Task: estimate the DFT-HSE06 result for Mg2Y3In in P-3m1.
Answer: calculated band gap 0.00 eV

Q: What does DFT-HSE06 give for AgAlSe4Zn2 in I-42m, No. 121?
A: The calculated band gap is 2.16 eV.

In experiments on unstrained FeOCl (Pmmn), the band gap is 1.9 eV.
Q: What does PBEsol+DMFT give for iron oxychloride in P2/c, No. 13 (on the lattice of FeOBr)?
A: The calculated band gap is 4.33 eV.

Q: What does DFT-PBEsol give for the (001) surface of La4Y4Sc in I4/mmm (5.1 Å film)?
A: The calculated band gap is 0.00 eV.

Q: What does rev-vdW-DF2 give for HfSn2PtS8 in P2/m?
A: The calculated band gap is 0.79 eV.

Task: estimate the DFT-HSE06 result for Fr2HfTe3O12 in R-3m.
Answer: calculated band gap 3.32 eV

Experiment gives unstrained NbSi2 (phase not stated) a band gap of 0 eV (metallic, no gap).
Q: What does DFT-HSE06 give for C11b NbSi2 in I4/mmm (+6.75% shear strain between [100] and [001])?
A: The calculated band gap is 0.00 eV.

Task: estimate the DFT-HSE06 result for MoS3Se3Sn2 in R3, No. 146.
Answer: calculated band gap 0.00 eV

Task: estimate the DFT-HSE06 result for InScTe2 in R-3m, No. 166.
Answer: calculated band gap 0.00 eV

Q: What does r2SCAN+rVV10 give for Br8Ga3K in C2/m, No. 12?
A: The calculated band gap is 3.42 eV.

Q: What does DFT-HSE06 give for InLa5Te8 in I-4, No. 82?
A: The calculated band gap is 1.12 eV.

Task: estimate the DFT-HSE06 result for OPb2S in Pmma, No. 51.
Answer: calculated band gap 0.00 eV

Q: What does DFT-HSE06 give for AsPrSe in P4/nmm, No. 129 (remark: 4f levels left out)?
A: The calculated band gap is 0.00 eV.

Task: estimate the DFT-r2SCAN result for NiAs-type nickel(II) telluride in P63/mmc, No. 194.
Answer: calculated band gap 0.00 eV

Q: What does DFT-PBEsol give for La4NbAs2Te in P2/m (on the lattice of La4SbAs2Te)?
A: The calculated band gap is 0.00 eV.

Q: What does DFT-HSE06 give for FrH2Na in P4/nmm, No. 129?
A: The calculated band gap is 3.45 eV.

In experiments on BrCdHgS (orthorhombic), the band gap is 2.41 eV.
Q: What does LAK give for BrCdHgS in Cmmm, No. 65?
A: The calculated band gap is 0.00 eV.

When unstrained HfO2 (phase not stated) is measured, the band gap is 5.68 eV.
Task: estimate the DFT-HSE06 result for o-hafnia in Pca21, No. 29 (-3% uniaxial strain along [001]).
Answer: calculated band gap 6.14 eV

Q: What does GW (G₀W₀@HSE06) give for BrHIK in Pm, No. 6?
A: The calculated band gap is 6.42 eV.

Q: What does SCAN give for AlNi7 in I4/mmm, No. 139?
A: The calculated band gap is 0.00 eV.

Task: estimate the DFT-r2SCAN result for Cu4Pt3 in Imm2, No. 44.
Answer: calculated band gap 0.00 eV

Q: What does HSE03 give for MgZnSe2 in P-4m2 (at 2 GPa)?
A: The calculated band gap is 2.81 eV.

When AlTa (phase not stated) is measured, the band gap is 0 eV (metallic, no gap).
Task: estimate the r2SCAN+SOC result for AlTa in I41/amd, No. 141.
Answer: calculated band gap 0.00 eV

Q: What does DFT-r2SCAN give for Hf2O3 in C2/m (+1.5% uniaxial strain along [010], other dimensions held)?
A: The calculated band gap is 0.00 eV.

Q: What does MS1 give for Hg3PtSn8 in Pm-3m (on the lattice of Zn3PtSn8)?
A: The calculated band gap is 0.00 eV.

Q: What does MVS give for KAgTe in P63/mmc?
A: The calculated band gap is 1.83 eV.

Task: estimate the WC result for GeS4Si in I-4, No. 82 (1 + 1 superlattice).
Answer: calculated band gap 2.19 eV

Task: estimate the r2SCAN+rVV10 result for SSeSn3Te in C2, No. 5.
Answer: calculated band gap 0.00 eV

Q: What does PBEsol+D3 give for B2GaLuO6 in R-3, No. 148?
A: The calculated band gap is 4.80 eV.

Q: What does DFT-r2SCAN give for CuGaC4N4 in P-43m?
A: The calculated band gap is 3.34 eV.

Task: estimate the r2SCAN+rVV10 result for La2SnTe in C2/c, No. 15.
Answer: calculated band gap 0.00 eV

Task: estimate the DFT-HSE06 result for Mo2SeTe3 in P63/mmc, No. 194.
Answer: calculated band gap 1.19 eV